crystal; symmetry; theory; result
Rb2Np3RuO12; P-1; r2SCAN+U; "electric field gradient Vzz at Rb 0.31 ×10²¹ V/m²; asymmetry parameter of the electric field gradient at Rb 0.30; Rb quadrupolar coupling magnitude 1.00 MHz; Rb NQR frequency ν_NQR (highest line) 0.507 MHz; electric field gradient Vzz at Ru 8.14 ×10²¹ V/m²; asymmetry parameter of the electric field gradient at Ru 0.19"
HfSeS; P3m1; r2SCAN+rVV10; "electric field gradient Vzz at Hf -2.75 ×10²¹ V/m²; asymmetry parameter of the electric field gradient at Hf 0.00; Hf quadrupolar coupling magnitude 224 MHz; Hf NQR frequency ν_NQR (highest line) 48.0 MHz; electric field gradient Vzz at Se -1.02 ×10²¹ V/m²; asymmetry parameter of the electric field gradient at Se 0.00"
Fe3YSi2; P6/mmm; r2SCAN meta-GGA; "electric field gradient Vzz at Y 0.02 ×10²¹ V/m²; electric field gradient Vzz at Fe -1.81 ×10²¹ V/m²; asymmetry parameter of the electric field gradient at Fe 0.78; electric field gradient Vzz at Si -4.57 ×10²¹ V/m²; asymmetry parameter of the electric field gradient at Si 0.00"
Ni5S4; I-42m; r2SCAN meta-GGA; "electric field gradient Vzz at S 4.64 ×10²¹ V/m²; asymmetry parameter of the electric field gradient at S 0.06; S quadrupolar coupling magnitude 7.79 MHz; S NQR frequency ν_NQR (highest line) 3.90 MHz"
GaRuCr; I4mm; r2SCAN meta-GGA; "electric field gradient Vzz at Cr -1.13 ×10²¹ V/m²; asymmetry parameter of the electric field gradient at Cr 0.62; Cr quadrupolar coupling magnitude 4.10 MHz; Cr NQR frequency ν_NQR (highest line) 2.18 MHz; electric field gradient Vzz at Ru 1.41 ×10²¹ V/m²; asymmetry parameter of the electric field gradient at Ru 0.46"
YMgZn4; F-43m; r2SCAN meta-GGA; "electric field gradient Vzz at Y 0.00 ×10²¹ V/m²; electric field gradient Vzz at Mg 0.00 ×10²¹ V/m²; electric field gradient Vzz at Zn 0.60 ×10²¹ V/m²; asymmetry parameter of the electric field gradient at Zn 0.00; Zn quadrupolar coupling magnitude 1.78 MHz; Zn NQR frequency ν_NQR (highest line) 0.534 MHz"
Ga4Pd3Ir; R3; r2SCAN meta-GGA; "electric field gradient Vzz at Pd 3.82 ×10²¹ V/m²; asymmetry parameter of the electric field gradient at Pd 0.35; Pd quadrupolar coupling magnitude 61.0 MHz; Pd NQR frequency ν_NQR (highest line) 17.9 MHz"
U2NaCsO7; P4/mmm; r2SCAN meta-GGA; "electric field gradient Vzz at Cs 3.51 ×10²¹ V/m²; asymmetry parameter of the electric field gradient at Cs 0.00; Cs quadrupolar coupling magnitude 0.291 MHz; Cs NQR frequency ν_NQR (highest line) 0.062 MHz; electric field gradient Vzz at Na -0.177 ×10²¹ V/m²; asymmetry parameter of the electric field gradient at Na 0.00"
PbNa3K2; R-3m; r2SCAN meta-GGA; "electric field gradient Vzz at K 1.29 ×10²¹ V/m²; asymmetry parameter of the electric field gradient at K 0.00; K quadrupolar coupling magnitude 1.88 MHz; K NQR frequency ν_NQR (highest line) 0.941 MHz; electric field gradient Vzz at Na -1.34 ×10²¹ V/m²; asymmetry parameter of the electric field gradient at Na 0.19"
SrLa2YIr; P4/mmm; r2SCAN meta-GGA; "electric field gradient Vzz at Sr 0.28 ×10²¹ V/m²; asymmetry parameter of the electric field gradient at Sr 0.00; Sr quadrupolar coupling magnitude 2.05 MHz; Sr NQR frequency ν_NQR (highest line) 0.342 MHz"
AlZnY; P63/mmc; r2SCAN meta-GGA; "electric field gradient Vzz at Al 2.24 ×10²¹ V/m²; asymmetry parameter of the electric field gradient at Al 0.00; Al quadrupolar coupling magnitude 7.94 MHz; Al NQR frequency ν_NQR (highest line) 2.38 MHz"
Y5Si2Te2; Cmce; r2SCAN+rVV10; "electric field gradient Vzz at Si 2.45 ×10²¹ V/m²; asymmetry parameter of the electric field gradient at Si 0.08; electric field gradient Vzz at Te -1.85 ×10²¹ V/m²; asymmetry parameter of the electric field gradient at Te 0.73"